DFT results

HSE06 + spin-orbit coupling run on BaMg2As2O8 [R-3, #148], holes finished: Seebeck coefficient at 300 K (doping 1e+18 per cm³) = 665 μV/K, Seebeck coefficient at 300 K (doping 1e+19 per cm³) = 468 μV/K, Seebeck coefficient at 300 K (doping 1e+20 per cm³) = 281 μV/K, Seebeck coefficient at 300 K (doping 1e+21 per cm³) = 133 μV/K
DFT-r2SCAN run on AlZn4Ag3Sr2 [P-4m2, #115] finished: quadrupole coupling size (Al) = 3.81 MHz, highest NQR line (Al) = 1.14 MHz
r²SCAN+U run on Y2FeCrO6 [P21/c], (10-1) surface, ending in O over 2 O and Y, from the bulk band edges finished: surface electron affinity = 2.87 eV
DFT-r2SCAN run on CaLaRhCu [Amm2] finished: nearest neighbours (Rh–Cu) = 2.63 Å, nearest neighbours (La–Rh) = 2.97 Å, nearest neighbours (Ca–Cu) = 3.00 Å
DFT-HSE06 run on GaLaTe2 [P2_1/m, #11], tellurium vacancy (V_Te), site 2e at 0.72 0.25 0.93 (remark: further charges may be stable) finished: transition level above valence band (-2/-3) = 1.25 eV, transition level below conduction band (-2/-3) = 0.28 eV
DFT-r2SCAN run on Ti2GeSi [Amm2, #38] finished: resistivity rise at 300 K = 0.40 % per K, resistivity at 77 K = 2.4 μΩ cm, resistivity of 8nm wire along best of three axes at 300 K = 48 μΩ cm, current weighted mean free path at 300 K = 12 nm, Drude lifetime at 300 K = 29 fs, electronic thermal conductivity by Wiedemann Franz at 300 K = 29 W/(m K)
RPBE run on Ce2Si3 [Imm2, #44], (001) surface finished: adsorption energy of N by RPBE = -0.99 eV
r²SCAN with HSE06 band edges run on AgSnO5P [C2/c, #15], tin-site aluminum (Al_Sn) (remark: further charges may be stable) finished: zero phonon line (electron capture at charge 0) = 1.69 eV, relaxation energy (electron capture at charge 0) = 0.98 eV, mean phonon energy (electron capture at charge 0) = 64 meV, lower bound on the Huang Rhys factor (electron capture at charge 0) = 15.3, classical barrier to nonradiative capture (electron capture at charge 0) = 0.13 eV, emission peak if radiative (electron capture at charge 0) = 0.71 eV
r²SCAN+rVV10 run on CdBa2B2O6 [R-3m, #166] finished: hole mass (harmonic mean over directions) = 1.473 m_e
DFT-HSE06 run on Al3InP2As2 [R3m, #160], +2% biaxial strain in the (0001) plane, other dimensions held finished: theoretical smallest direct gap = 2.255 eV, energy relative to the unstrained cell = 10.48 meV/atom, mean in-plane stress, positive in tension = 3.502 GPa
DFT-HSE06 run on CaHf(BO3)2 [R-3] finished: theoretical band gap = 6.99 eV
rSCAN run on GaInSe2 [Fd-3m, #227] (remark: doubtful: it includes the strain energy of another functional's geometry) finished: energy relative to the P4/mmm order = -16.02 meV/atom
r²SCAN + spin-orbit coupling run on GaYI [P-3m1, #164] (remark: The undoped crystal's own electrons and holes change the coefficient by 10 μV/K or more up to 10²¹ per cm³ at 300 K, up to 10²¹ at 600 K and up to 10²¹ at 900 K, and the second set's often at heavier doping and lower temperature too. Those values, of which some even have their sign reversed, hang on the overlap, and on giving electrons and holes the same relaxation time. r2SCAN can close a real gap. HSE06 gives these bands no gap) finished: undoped Seebeck coefficient (a, 300 K) = -52 μV/K, undoped Seebeck coefficient (a, 600 K) = -73 μV/K, undoped Seebeck coefficient (a, 900 K) = -81 μV/K, undoped Seebeck coefficient (c, 300 K) = 14 μV/K, undoped Seebeck coefficient (c, 600 K) = 12 μV/K, undoped Seebeck coefficient (c, 900 K) = 9 μV/K
WC run on Sn2In2AuSb [R-3m, #166], (11-20) surface, 10.8 Å film (remark: doubtful) finished: density of states within about 0.2 eV of the Fermi level = 0.546 states/eV per atom
DFT-HSE06 run on ZnNi2O5 [C2/m, #12] finished: theoretical band gap = 0.00 eV
DFT-r2SCAN run on CmVS3 [Pnma, #62] finished: electron mass (along b) = 0.79 m_e, electron mass (along a) = 0.83 m_e, electron mass (along c) = 0.93 m_e
DFT-r2SCAN run on Tl2F5 [C2/c] finished: theoretical band gap = 0.00 eV
PET-OMAD-S (machine-learned potential) run on rutile-type RuO2, +1% biaxial strain in the (110) plane, other dimensions held finished: energy relative to the unstrained cell = 4.525 meV/atom, mean in-plane stress, positive in tension = 6.946 GPa
DFT-r2SCAN run on Al3ZnMg [P2_1/m, #11] finished: shear modulus = 19.1 GPa, Young's modulus = 52.4 GPa, Poisson ratio = 0.37, density = 3.24 g/cm³, hydrostatic bulk modulus = 65.9 GPa, universal anisotropy index = 1.1
DFT-r2SCAN run on ZnNi6Nb [P4/mmm, #123] finished: resistivity times mean free path along worst axis = 25.5 ×10⁻¹⁶ Ω m², spin polarisation of current = -3 %
DFT-r2SCAN run on ZrNbMoIr [F-43m] finished: shear modulus = 99.4 GPa, Young's modulus = 259 GPa, Poisson ratio = 0.30, density = 11.5 g/cm³, hydrostatic bulk modulus = 220 GPa, universal anisotropy index = 0.41
r²SCAN+rVV10 run on LaAsSe [Cmce] finished: states at the Fermi level per eV per atom of its element (La 5d) = 0.00, states at the Fermi level per eV per atom of its element (La 4f) = 0.00, states at the Fermi level per eV per atom of its element (As 4s) = 0.00, states at the Fermi level per eV per atom of its element (As 4p) = 0.001, states at the Fermi level per eV per atom of its element (Se 4p) = 0.001
the Bethe-Salpeter equation for an X-ray absorption spectrum (on r²SCAN's bands) run on NF3 [P63mc] finished: cross-section at the first peak of the N K edge by the Bethe-Salpeter equation = 25.54 Mb
r²SCAN+rVV10 run on TaScBa2Se6 [Fm-3m, #225] finished: energy above hull = 86 meV/atom, cohesive energy = 5.03 eV/atom, density = 5.93 g/cm³, formation energy with spin-orbit coupling = -1.709 eV/atom
DFT-r2SCAN run on PtNiFe [C2, #5] finished: nearest neighbours (Fe–Ni) = 2.53 Å, nearest neighbours (Fe–Pt) = 2.58 Å, nearest neighbours (Ni–Pt) = 2.58 Å
r²SCAN + spin-orbit coupling run on Cs2Li2TiO4 [P-1], holes (remark: The holes are so heavy that they may hop rather than move in bands, which the calculation assumes) finished: highest power factor over relaxation time (300 K) = 7.3 ×10¹⁰ W/(m K² s), highest power factor over relaxation time (600 K) = 9.0 ×10¹⁰ W/(m K² s), highest power factor over relaxation time (900 K) = 9.7 ×10¹⁰ W/(m K² s)
r²SCAN+rVV10 run on PtN2Se2 [C2/m, #12] finished: gap slope with pressure = -44.3 meV/GPa, theoretical gap slope with log volume = 0.58 eV, theoretical least direct gap slope with log volume = -0.05 eV, hydrostatic bulk modulus = 13.0 GPa
DFT-r2SCAN run on YMoN3 [Cmcm] finished: hole mass (along c) = 0.49 m_e, hole mass (along a) = 0.89 m_e, hole mass (along b) = 38 m_e
DFT-r2SCAN run on MnMgLaGe2 [I-4m2, #119] finished: nearest neighbours (Ge–Ge) = 2.59 Å, nearest neighbours (Mg–Ge) = 2.64 Å, nearest neighbours (Mn–Ge) = 2.64 Å, nearest neighbours (La–Ge) = 3.30 Å
HSE06 + spin-orbit coupling run on Ta2SnSrO7 [I-4m2, #119] finished: undoped carriers of each sign (900 K) = 3e+16 per cm³
DFT-r2SCAN run on PdHoAs [Pnma, #62], (101) surface finished: work function = 3.12 eV
PET-OMAD-S (machine-learned potential) run on RhMo2V3 [P4/mmm, #123] (remark: without LO-TO splitting) finished: highest zone-center phonon = 297 cm⁻¹